Simulation summary

With r²SCAN, we obtain for Ca₆MnN₅ (P6₃/mcm, hexagonal) a mean onsite force constant of the calcium atoms of 120 N/m, a mean onsite force constant of the manganese atoms of 470 N/m and a mean onsite force constant of the nitrogen atoms of 157 N/m.
With r²SCAN, we obtain for β-YAl₃ (R3̄m, rhombohedral) a mean onsite force constant of the yttrium atoms of 152 N/m and a mean onsite force constant of the aluminum atoms of 96 N/m.
With r²SCAN, we obtain for ScTaO₄ (Pnc2, orthorhombic) a mean onsite force constant of the scandium atoms of 234 N/m, a mean onsite force constant of the tantalum atoms of 521 N/m and a mean onsite force constant of the oxygen atoms of 228 N/m.
With r²SCAN, we obtain for zircon-type EuCrO₄ a mean onsite force constant of the europium atoms of 132 N/m, a mean onsite force constant of the chromium atoms of 862 N/m and a mean onsite force constant of the oxygen atoms of 216 N/m.
With r2SCAN+rVV10, we obtain for MgSiS3 (P21/m) a mean onsite force constant of the magnesium atoms of 94 N/m, a mean onsite force constant of the silicon atoms of 295 N/m and a mean onsite force constant of the sulfur atoms of 155 N/m.
With r²SCAN, we obtain for LaNi2Si2 (I4/mmm) a mean onsite force constant of the lanthanum atoms of 130 N/m, a mean onsite force constant of the nickel atoms of 101 N/m and a mean onsite force constant of the silicon atoms of 138 N/m.
With r2SCAN+rVV10, we obtain for Ba₃SeF₃ (R3̄, rhombohedral) a mean onsite force constant of the barium atoms of 81 N/m, a mean onsite force constant of the selenium atoms of 70 N/m and a mean onsite force constant of the fluorine atoms of 44 N/m.
With r2SCAN+U, we obtain for Ba₂FeRuO₆ (Fm3̄m, cubic) a mean onsite force constant of the barium atoms of 127 N/m, a mean onsite force constant of the iron atoms of 165 N/m, a mean onsite force constant of the ruthenium atoms of 486 N/m and a mean onsite force constant of the oxygen atoms of 153 N/m.
Calculations on zinc-blende CdSe with r2SCAN+rVV10 yield a mean onsite force constant of the cadmium atoms of 89 N/m and a mean onsite force constant of the selenium atoms of 118 N/m.
With r²SCAN, we obtain for LiSr₃SbO₆ (R3̄c, rhombohedral) a mean onsite force constant of the lithium atoms of 33 N/m, a mean onsite force constant of the strontium atoms of 130 N/m, a mean onsite force constant of the antimony atoms of 617 N/m and a mean onsite force constant of the oxygen atoms of 167 N/m.
With r²SCAN, we obtain for stillwellite-type PrGeBO₅ (P3₁, trigonal) a mean onsite force constant of the praseodymium atoms of 191 N/m, a mean onsite force constant of the germanium atoms of 619 N/m, a mean onsite force constant of the boron atoms of 473 N/m and a mean onsite force constant of the oxygen atoms of 306 N/m.
With r²SCAN, we obtain for ordered AgBSe₁.₅S₀.₅ (C2, monoclinic) a mean onsite force constant of the silver atoms of 50 N/m, a mean onsite force constant of the boron atoms of 180 N/m, a mean onsite force constant of the selenium atoms of 171 N/m and a mean onsite force constant of the sulfur atoms of 200 N/m.
Calculations on ZnTi(SO₄)₃ (R3c, rhombohedral) with r²SCAN yield a mean onsite force constant of the zinc atoms of 132 N/m, a mean onsite force constant of the titanium atoms of 381 N/m, a mean onsite force constant of the sulfur atoms of 1221 N/m and a mean onsite force constant of the oxygen atoms of 375 N/m.
With r²SCAN, we obtain for Ga₂Ti₂O₇ (P2₁/c, monoclinic) a mean onsite force constant of the gallium atoms of 298 N/m, a mean onsite force constant of the titanium atoms of 533 N/m and a mean onsite force constant of the oxygen atoms of 246 N/m.
With r²SCAN, we obtain for YCuF5 (C2/c) a mean onsite force constant of the yttrium atoms of 275 N/m, a mean onsite force constant of the copper atoms of 243 N/m and a mean onsite force constant of the fluorine atoms of 112 N/m.
With r2SCAN+U, we obtain for iseite (Mn₂Mo₃O₈) a mean onsite force constant of the manganese atoms of 150 N/m, a mean onsite force constant of the molybdenum atoms of 562 N/m and a mean onsite force constant of the oxygen atoms of 229 N/m.
With r²SCAN, we obtain for MgAl₂TeO₆ (C2/c, monoclinic) a mean onsite force constant of the magnesium atoms of 155 N/m, a mean onsite force constant of the aluminum atoms of 436 N/m, a mean onsite force constant of the tellurium atoms of 380 N/m and a mean onsite force constant of the oxygen atoms of 253 N/m.
With r²SCAN, we obtain for Zr₅Pb₃Si (P6₃/mcm, hexagonal) a mean onsite force constant of the zirconium atoms of 136 N/m, a mean onsite force constant of the lead atoms of 134 N/m and a mean onsite force constant of the silicon atoms of 166 N/m.
Calculations on Cs₂NaCoF₆ (C2/m, monoclinic) with r2SCAN+U yield a mean onsite force constant of the cesium atoms of 40 N/m, a mean onsite force constant of the sodium atoms of 63 N/m, a mean onsite force constant of the cobalt atoms of 355 N/m and a mean onsite force constant of the fluorine atoms of 86 N/m.
With r²SCAN, we obtain for BaP2O6 (P212121) a mean onsite force constant of the barium atoms of 80 N/m, a mean onsite force constant of the phosphorus atoms of 1028 N/m and a mean onsite force constant of the oxygen atoms of 377 N/m.
Calculations on kermesite (Sb₂OS₂) (P1̄, triclinic) with r2SCAN+rVV10 yield a mean onsite force constant of the antimony atoms of 176 N/m, a mean onsite force constant of the oxygen atoms of 193 N/m and a mean onsite force constant of the sulfur atoms of 106 N/m.
With r2SCAN+rVV10, we obtain for CuSO4 (P21/m) a mean onsite force constant of the copper atoms of 198 N/m, a mean onsite force constant of the sulfur atoms of 1145 N/m and a mean onsite force constant of the oxygen atoms of 349 N/m.
With r2SCAN+U, we obtain for WO(PO₄) (P2₁2₁2₁, orthorhombic) a mean onsite force constant of the tungsten atoms of 633 N/m, a mean onsite force constant of the phosphorus atoms of 996 N/m and a mean onsite force constant of the oxygen atoms of 351 N/m.
With r2SCAN+U, we obtain for Sr₃Mn₂O₆ (R3̄c, rhombohedral) a mean onsite force constant of the strontium atoms of 133 N/m, a mean onsite force constant of the manganese atoms of 288 N/m and a mean onsite force constant of the oxygen atoms of 157 N/m.
With r²SCAN, we obtain for BaPd(PO₄)₂ (C2/m, monoclinic) a mean onsite force constant of the barium atoms of 81 N/m, a mean onsite force constant of the palladium atoms of 625 N/m, a mean onsite force constant of the phosphorus atoms of 929 N/m and a mean onsite force constant of the oxygen atoms of 338 N/m.
With r2SCAN+rVV10, we obtain for CuC₆H₈O₄·2H₂O (P1̄, triclinic) a mean onsite force constant of the copper atoms of 236 N/m, a mean onsite force constant of the hydrogen atoms of 224 N/m, a mean onsite force constant of the carbon atoms of 826 N/m and a mean onsite force constant of the oxygen atoms of 458 N/m.
Calculations on Heusler Co₂MnSn with r²SCAN yield a mean onsite force constant of the cobalt atoms of 157 N/m, a mean onsite force constant of the manganese atoms of 144 N/m and a mean onsite force constant of the tin atoms of 217 N/m.
With r²SCAN, we obtain for PtGaCrO₆ (P4₂nm, tetragonal) a mean onsite force constant of the platinum atoms of 722 N/m, a mean onsite force constant of the gallium atoms of 242 N/m, a mean onsite force constant of the chromium atoms of 343 N/m and a mean onsite force constant of the oxygen atoms of 254 N/m.
With r²SCAN, we obtain for BaZn2Sn2O7 (I4/mmm) a mean onsite force constant of the barium atoms of 101 N/m, a mean onsite force constant of the zinc atoms of 137 N/m, a mean onsite force constant of the tin atoms of 419 N/m and a mean onsite force constant of the oxygen atoms of 177 N/m.
With r²SCAN, we obtain for ZrSn₂O₆ (P3̄1m, trigonal) a mean onsite force constant of the zirconium atoms of 281 N/m, a mean onsite force constant of the tin atoms of 433 N/m and a mean onsite force constant of the oxygen atoms of 211 N/m.
Calculations on CoFeO(PO₄) (Pnma, orthorhombic) with r2SCAN+U yield a mean onsite force constant of the cobalt atoms of 175 N/m, a mean onsite force constant of the iron atoms of 261 N/m, a mean onsite force constant of the phosphorus atoms of 989 N/m and a mean onsite force constant of the oxygen atoms of 317 N/m.
Calculations on Nb2Se9 (P-1) with r2SCAN+rVV10 yield a mean onsite force constant of the niobium atoms of 341 N/m and a mean onsite force constant of the selenium atoms of 134 N/m.